First-principles data

crystal & symmetry & case & measured & functional & remark & result \\
\hline
Na2H2P2O6·6H2O & C2/c & - & Na2H2P2O6(H2O)6 (phase not stated): density 1.849 g/cm³ (monoclinic) & r2SCAN+rVV10 & - & convex hull distance ΔE_hull 22 meV/atom; cohesive energy 3.99 eV atom⁻¹; mass density 1.95 g cm⁻³ \\
TlAsP2Se6 & P21 & lattice fixed to that of TlAsP2S6 & - & GGA-PBEsol & - & harmonic average of the effective mass of holes over crystal directions 0.482 m_e \\
MgK2F4 & I4/mmm & - & - & r²SCAN & - & specific isochoric heat capacity c_v at T = 298 K 0.861 J/(g K) \\
Fe4Rb2O7 & P-31m & - & - & r2SCAN+U shifted to the HSE06 gap & - & n_∞ 2.09; electronic part of the relative permittivity (ε_el) 4.37; index of refraction at 589 nm 2.18; long-wavelength refractive-index anisotropy 0.063; Δn at 589 nm 0.079; Abbe's number 16 \\
TiZr3P2Te4 & Pm & lattice fixed to that of Zr3TiP2Se4 & - & HSE06+D3(BJ) & - & DOS near E_F (about ±0.2 eV) 0.346 states/eV per atom \\
Fe6AlB2 & Immm & - & - & r²SCAN & - & mean atomic volume 10 A^3/atom \\
LuCuIn & P-62m & - & - & r²SCAN & - & Tc with μ* = 0.10 0.00 K; Tc with μ* = 0.16 0.00 K \\
C13H11BrO2 & P21 & - & - & r2SCAN+rVV10 & - & bromine electric field gradient (V_zz) 72.7 ×10²¹ V/m²; asymmetry parameter η of the Br EFG tensor 0.07; abs(C_Q) for Br 543 MHz; highest ν_NQR(Br) 272 MHz \\
AgCa2LiCl6 & R3 & - & - & r²SCAN & - & total (electronic + ionic) dielectric constant 8 \\
(100) Zr2N2O surface & C2/m & 9.5-Å-thick slab & - & r²SCAN & - & surface electron affinity 2.5 eV \\
SnIrMgSc & F-43m & - & - & r²SCAN & - & convex hull distance ΔE_hull 102 meV/atom; cohesive energy 4.63 eV atom⁻¹; mass density 8.94 g cm⁻³; formation enthalpy with spin-orbit coupling -0.589 eV atom⁻¹ \\
BiRuLa3 & P63/mmc & - & - & r2SCAN+rVV10 & - & N(E_F) with SOC 0.86 per eV per atom \\
MgZnO2 & Pmmn & - & - & rigid-ion Morse (force field) & - & mean atomic volume 9 A^3/atom \\
Li8N2Se & I41md & vacant N site & - & r2SCAN with HSE06 band edges & - & unpaired-electron count n_unp at a net charge of +3 0.00; unpaired-electron count n_unp at a net charge of +2 1; unpaired-electron count n_unp at a net charge of +1 0.00; unpaired-electron count n_unp at a net charge of 0 1 \\
3R-MoS2 & R3m & W on Mo's site, in the growth that favours it most & - & r2SCAN+rVV10 with HSE06 band edges & further charges may be stable & formation energy (E_F = E_g/2) 0.03 eV \\
SnIn2Ca3 & Cmmm & - & - & r²SCAN & - & volume-normalized absorption cross section of a small nanosphere in water (400–700 nm) 24 μm²/μm³; volume-normalized absorption cross section of a small nanosphere in water (700–1350 nm) 4.3 μm²/μm³ \\